DFT results

| formula | symmetry | system | functional | remark | result |
|---|---|---|---|---|---|
| Sr2OI2 | Ibam, No. 72 | calculated at 300 K | r2SCAN+rVV10 | - | 100 × F_cubic/F_harmonic at classical thermal displacements 20; Γ_4ph as a percentage of Γ_total for heat-carrying phonons 12; coherences' conductivity κC as a percentage of total lattice thermal conductivity 17 |
| BiNi2Te2 | P63/mmc, No. 194 | - | r2SCAN+rVV10 | - | principal EFG component Vzz at the Bi site 39.4 ×10²¹ V/m²; quadrupole asymmetry parameter for bismuth 0.00; Bi NQCC (absolute value) 402 MHz; position of the highest-frequency peak in the bismuth NQR spectrum 67.0 MHz; principal EFG component Vzz at the Te site 0.04 ×10²¹ V/m²; quadrupole asymmetry parameter for tellurium 0.00 |
| Ca2CrN2 | C2/m | - | HSE06 | - | theoretical Eg (direct) 0.82 eV |
| PbTiO3–KNbO3 heterointerface, strained to NdScO3 (001) | - | - | a dielectric-dependent hybrid + spin-orbit coupling | - | valence-band edge of PbTiO3 above that of KNbO3 0.985 eV; theoretical bandgap of PbTiO3 2.327 eV; theoretical bandgap of KNbO3 2.856 eV |
| Cs3NaAu2AsP | Pm, No. 6 | - | PBEsol | doubtful: it relaxed to a cell whose proportions differ from the given one's by over 8% | E_form -0.4 eV atom⁻¹ |
| Y3Ge5 in contact with ZnSe(001) | - | - | r2SCAN with HSE06 band edges | this method failed a lab check: a barrier's change between two contacts on one III–V crystal; this method failed a lab check: a barrier's change between two nitrides or other such compounds on Si or Ge | Schottky barrier to the conduction band 1.09 eV; Schottky barrier to the valence band 1.21 eV |
| Mn2Pd5Ga | Pbam, No. 55 | - | r2SCAN | - | shortest Pd–Ga distance 2.56 angstrom; shortest Mn–Pd distance 2.67 angstrom |
| In0.3125Ga0.6875P0.4375Sb0.5625–Zn0.375Cd0.625Se heterointerface, strained to InP (110) | - | - | HSE06 + spin-orbit coupling | this method failed a lab check: barrier for electrons | conduction-band edge of Zn0.375Cd0.625Se above that of In0.3125Ga0.6875P0.4375Sb0.5625 -0.464 eV |
| Cu2SnTe3 | Imm2 | holes | r2SCAN + spin-orbit coupling | The undoped crystal's own electrons and holes change the coefficient by 10 μV/K or more up to 10²⁰ per cm³ at 300 K, up to 10²⁰ at 600 K and up to 10²¹ at 900 K, and the second set's often at heavier doping and lower temperature too. Those values, of which some even have their sign reversed, hang on the overlap, and on giving electrons and holes the same relaxation time. r2SCAN can close a real gap. HSE06 gives these bands no gap | maximum power factor per unit relaxation time (PF/τ) at 300 K 4.4 ×10¹⁰ W/(m K² s); maximum power factor per unit relaxation time (PF/τ) at 600 K 15 ×10¹⁰ W/(m K² s); maximum power factor per unit relaxation time (PF/τ) at 900 K 27 ×10¹⁰ W/(m K² s) |
| C6H4N2O2S3 | P21/c, No. 14 | - | r2SCAN+rVV10 | - | mean Bader atomic volume of carbon 10.7 Å3; mean Bader atomic volume of hydrogen 6.1 Å3; mean Bader atomic volume of oxygen 17.9 Å3; mean Bader atomic volume of nitrogen 16.9 Å3; mean Bader atomic volume of sulfur 17.5 Å3 |
| Rb2Mg2AsSb | P4mm, No. 99 | - | N12 | - | atomic volume 31 Å³ per atom |
| Sm2Zn(SO4)2(TeO3)2 | P-1, No. 2 | - | r2SCAN | - | √⟨u_a²⟩ of Sm at 298 K 0.087 angstrom; u_rms(Sm) along b at 298 K 0.081 angstrom; 298 K rms displacement ⟨u_c²⟩^(1/2) of samarium atoms 0.083 angstrom; √⟨u_a²⟩ of Zn at 298 K 0.087 angstrom; u_rms(Zn) along b at 298 K 0.105 angstrom; 298 K rms displacement ⟨u_c²⟩^(1/2) of zinc atoms 0.093 angstrom |
| AgGaAl14 | Amm2, No. 38 | - | r2SCAN | - | theoretical band-gap energy 0.0 eV |
| La4GeTeS2 | P2/m, No. 10 | - | r2SCAN+rVV10 | - | mean Bader atomic volume of lanthanum 23.6 Å3; mean Bader atomic volume of germanium 36.2 Å3; mean Bader atomic volume of tellurium 39.7 Å3; mean Bader atomic volume of sulfur 29.9 Å3 |
| molybdenum(VI) oxide (MoO3) | Pc, No. 7 | - | r2SCAN | - | highest polar longitudinal optical phonon frequency 1025 cm^-1 |
| La2Pt2Au | P4/mbm | - | r2SCAN | - | unscreened plasma frequency 3.64 eV; vF,rms 4.20 ×10⁵ m/s; ρ0λ product 17.3 ×10⁻¹⁶ Ω m²; lowest Drude plasma frequency 3.56 eV; max. plasma freq. 3.80 eV; best-axis ρλ 15.4 ×10⁻¹⁶ Ω m² |
| YSc | Pmma, No. 51 | (100)-oriented surface, outermost layer YSc, subsurface YSc | r2SCAN | - | work function 3.6 eV |
| Mg5Au2Ga | Pbam | - | r2SCAN | - | theoretical band gap including spin-orbit coupling 0.00 eV |
| Hf4GaC2P | P-6m2 | - | r2SCAN | - | Hf 5d orbital occupancy per atom 2.9; Ga 4s orbital occupancy per atom 1.2; occupied Ga 4s band center relative to the Fermi level -5.93 eV; Ga 4p orbital occupancy per atom 2.2; occupied Ga 4p band center relative to the Fermi level -2.07 eV; C 2p orbital occupancy per atom 3.4 |
| Zr2Ni2Zn | P4/mbm, No. 127 | - | r2SCAN | - | CIELAB lightness L* 78; a* -2; b* 2; C*ab 3 |
| BaTaO3 | Pm-3m | - | r2SCAN+rVV10 | - | theoretical density 8.95 g cm⁻³; E_hull (compound itself excluded from the hull) 30 meV/atom; crystal binding energy relative to isolated atoms 7.04 eV atom⁻¹; electronic density of states at the Fermi level N(EF) 0.23 per eV per atom |
| anti-PbCl2-type caesium sulfide | - | - | r2SCAN+rVV10 and r2SCAN | - | frequency ω of the strongest infrared-active mode 137 cm^-1; infrared intensity IIR of the strongest IR-active phonon 182 km/mol; total integrated IR intensity 583 km/mol; highest polar longitudinal optical phonon frequency 214 cm^-1 |
| Ca2BiGaO6 | P21/c, No. 14 | substitutional Si impurity at the Ga site | HSE06 | further charges may be stable | ε(0/+) − Ev 2.72 eV; Ec − ε(0/+) 0.02 eV |
| Ca2MgPd4Ga3 | P-4m2, No. 115 | - | r2SCAN | - | unscreened plasma frequency 4.37 eV; vF,rms 5.87 ×10⁵ m/s; ρ0λ product 16.5 ×10⁻¹⁶ Ω m²; lowest Drude plasma frequency 4.33 eV; max. plasma freq. 4.39 eV; best-axis ρλ 15.1 ×10⁻¹⁶ Ω m² |